C$_{7}$H$_{6}$N$_{2}$ [P2$_{1}$], P = 1.5 GPa
functional: rVV10
effective mass of electrons: 2.74 mₑ

K$_{2}$AgRhCl$_{6}$ [P$\bar{3}$m1]
functional: r2SCAN+rVV10
effective mass of electrons: 1.40 mₑ

ZrTi$_{2}$O$_{6}$ [Cm]
functional: r²SCAN
effective mass of electrons: 2.50 mₑ

HfZr$_{2}$S$_{3}$Se$_{3}$ [Cm]
functional: r2SCAN+D3(BJ)
remark: doubtful
effective mass of electrons: 0.61 mₑ